Computed values

* WPd<sub>2</sub>Pt (space group P4mm, no. 99): DFT-r2SCAN E_above_hull 53 meV per atom, cohesive energy per atom 5.60 eV per atom, density of states at the Fermi energy 0.79 per eV per atom, unrenormalised electronic heat capacity coefficient 7.44 mJ/(mol K²), density 16.24 g/cm3, DFT+SOC formation energy -0.129 eV per atom
* ScHfGa<sub>3</sub> (space group Cmcm, no. 63): DFT-r2SCAN E_above_hull 37 meV per atom, cohesive energy per atom 4.36 eV per atom, density of states at the Fermi energy 0.40 per eV per atom, unrenormalised electronic heat capacity coefficient 4.75 mJ/(mol K²), density 8.06 g/cm3, DFT+SOC formation energy -0.580 eV per atom
* TiPt9Zn2 (space group P4/mmm): DFT-r2SCAN E_above_hull 3 meV per atom, cohesive energy per atom 5.48 eV per atom, density of states at the Fermi energy 0.77 per eV per atom, unrenormalised electronic heat capacity coefficient 21.7 mJ/(mol K²), density 18.04 g/cm3, DFT+SOC formation energy -0.562 eV per atom
* Sc<sub>3</sub>TaPt<sub>12</sub> (space group P4/mmm, no. 123): DFT-r2SCAN E_above_hull 0.0 meV per atom, cohesive energy per atom 6.56 eV per atom, density of states at the Fermi energy 0.45 per eV per atom, unrenormalised electronic heat capacity coefficient 16.8 mJ/(mol K²), density 17.54 g/cm3, DFT+SOC formation energy -1.018 eV per atom
* LaGaSnGe (space group Pmmm, no. 47): DFT-r2SCAN E_above_hull 148 meV per atom, cohesive energy per atom 3.97 eV per atom, density of states at the Fermi energy 0.42 per eV per atom, unrenormalised electronic heat capacity coefficient 3.96 mJ/(mol K²), density 6.98 g/cm3, DFT+SOC formation energy -0.498 eV per atom
* Sr<sub>6</sub>ZnBi<sub>2</sub> (space group P-62m, no. 189): r2SCAN+rVV10 E_above_hull 43 meV per atom, cohesive energy per atom 2.70 eV per atom, density of states at the Fermi energy 0.47 per eV per atom, unrenormalised electronic heat capacity coefficient 9.99 mJ/(mol K²), density 4.88 g/cm3, DFT+SOC formation energy -0.634 eV per atom
* NiPtIn<sub>4</sub> (space group P4/mmm, no. 123): DFT-r2SCAN E_above_hull 13 meV per atom, cohesive energy per atom 3.71 eV per atom, density of states at the Fermi energy 0.40 per eV per atom, unrenormalised electronic heat capacity coefficient 5.58 mJ/(mol K²), density 9.52 g/cm3, DFT+SOC formation energy -0.380 eV per atom
* NaTl2Rh3O8 (space group R3m): DFT-r2SCAN E_above_hull 44 meV per atom, cohesive energy per atom 4.15 eV per atom, density of states at the Fermi energy 0.09 per eV per atom, unrenormalised electronic heat capacity coefficient 2.9 mJ/(mol K²), density 7.80 g/cm3, DFT+SOC formation energy -0.980 eV per atom
* MgPd<sub>3</sub>Ag<sub>2</sub> (space group Cmmm, no. 65): DFT-r2SCAN E_above_hull 16 meV per atom, cohesive energy per atom 3.61 eV per atom, density of states at the Fermi energy 0.20 per eV per atom, unrenormalised electronic heat capacity coefficient 2.76 mJ/(mol K²), density 9.74 g/cm3
* Sc<sub>6</sub>In<sub>2</sub>BO (space group Fm-3m, no. 225): DFT-r2SCAN E_above_hull 0.0 meV per atom, cohesive energy per atom 4.94 eV per atom, density of states at the Fermi energy 0.40 per eV per atom, unrenormalised electronic heat capacity coefficient 9.5 mJ/(mol K²), density 4.64 g/cm3
* Ba<sub>2</sub>Cu<sub>3</sub>AgAs<sub>4</sub> (space group P-4m2, no. 115): DFT-r2SCAN E_above_hull 31 meV per atom, cohesive energy per atom 3.60 eV per atom, density of states at the Fermi energy 0.41 per eV per atom, unrenormalised electronic heat capacity coefficient 9.6 mJ/(mol K²), density 6.99 g/cm3
* SnIrTe<sub>4</sub> (space group C2/m, no. 12): r2SCAN+rVV10 E_above_hull 32 meV per atom, cohesive energy per atom 3.77 eV per atom, density of states at the Fermi energy 0.42 per eV per atom, unrenormalised electronic heat capacity coefficient 5.88 mJ/(mol K²), density 8.18 g/cm3, DFT+SOC formation energy -0.248 eV per atom
* Na3SnAs3 (space group Cm): r2SCAN+rVV10 E_above_hull 49 meV per atom, cohesive energy per atom 2.72 eV per atom, density of states at the Fermi energy 0.06 per eV per atom, unrenormalised electronic heat capacity coefficient 0.98 mJ/(mol K²), density 3.88 g/cm3, DFT+SOC formation energy -0.423 eV per atom
* SrLaAuZn (space group F-43m, no. 216): DFT-r2SCAN E_above_hull 81 meV per atom, cohesive energy per atom 3.17 eV per atom, density of states at the Fermi energy 0.67 per eV per atom, unrenormalised electronic heat capacity coefficient 6.36 mJ/(mol K²), density 7.47 g/cm3, DFT+SOC formation energy -0.524 eV per atom
* MgPt9Sb2 (space group P4/mmm): DFT-r2SCAN E_above_hull 59 meV per atom, cohesive energy per atom 5.17 eV per atom, density of states at the Fermi energy 0.37 per eV per atom, unrenormalised electronic heat capacity coefficient 10.6 mJ/(mol K²), density 17.36 g/cm3, DFT+SOC formation energy -0.306 eV per atom
* Mg<sub>2</sub>Cu<sub>3</sub> (space group Cmce, no. 64): DFT-r2SCAN E_above_hull 80 meV per atom, cohesive energy per atom 3.06 eV per atom, density of states at the Fermi energy 0.36 per eV per atom, unrenormalised electronic heat capacity coefficient 4.20 mJ/(mol K²), density 5.12 g/cm3
* V5Pd (space group Cmmm): DFT-r2SCAN E_above_hull 23 meV per atom, cohesive energy per atom 4.68 eV per atom, density of states at the Fermi energy 0.82 per eV per atom, unrenormalised electronic heat capacity coefficient 11.64 mJ/(mol K²), density 7.37 g/cm3
* LaMg2Al (space group Cmcm): DFT-r2SCAN E_above_hull 43 meV per atom, cohesive energy per atom 2.98 eV per atom, density of states at the Fermi energy 0.31 per eV per atom, unrenormalised electronic heat capacity coefficient 2.92 mJ/(mol K²), density 3.51 g/cm3
* Hf<sub>2</sub>Mn<sub>4</sub>Ga<sub>3</sub>C<sub>3</sub> (space group C2/c, no. 15): DFT-r2SCAN E_above_hull 94 meV per atom, cohesive energy per atom 5.15 eV per atom, density of states at the Fermi energy 0.37 per eV per atom, unrenormalised electronic heat capacity coefficient 10.3 mJ/(mol K²), density 9.08 g/cm3, DFT+SOC formation energy -0.404 eV per atom
* Zr<sub>2</sub>Co<sub>2</sub>Zn (space group Immm, no. 71): DFT-r2SCAN E_above_hull 40 meV per atom, cohesive energy per atom 4.74 eV per atom, density of states at the Fermi energy 0.59 per eV per atom, unrenormalised electronic heat capacity coefficient 6.90 mJ/(mol K²), density 7.67 g/cm3
* Sr2IrZn2 (space group C2/m): DFT-r2SCAN E_above_hull 33 meV per atom, cohesive energy per atom 3.04 eV per atom, density of states at the Fermi energy 0.46 per eV per atom, unrenormalised electronic heat capacity coefficient 5.45 mJ/(mol K²), density 6.32 g/cm3, DFT+SOC formation energy -0.290 eV per atom
* Pt<sub>4</sub>AgAu<sub>4</sub> (space group I4/mmm, no. 139): DFT-r2SCAN E_above_hull 43 meV per atom, cohesive energy per atom 4.35 eV per atom, density of states at the Fermi energy 0.58 per eV per atom, unrenormalised electronic heat capacity coefficient 12.42 mJ/(mol K²), density 18.86 g/cm3, DFT+SOC formation energy 0.011 eV per atom
* La<sub>3</sub>NiCu<sub>3</sub> (space group Imm2, no. 44): DFT-r2SCAN E_above_hull 16 meV per atom, cohesive energy per atom 4.21 eV per atom, density of states at the Fermi energy 0.79 per eV per atom, unrenormalised electronic heat capacity coefficient 13.02 mJ/(mol K²), density 6.89 g/cm3
* Ca12Ag6Al (space group Im-3): DFT-r2SCAN E_above_hull 52 meV per atom, cohesive energy per atom 2.61 eV per atom, density of states at the Fermi energy 0.75 per eV per atom, unrenormalised electronic heat capacity coefficient 33.6 mJ/(mol K²), density 3.32 g/cm3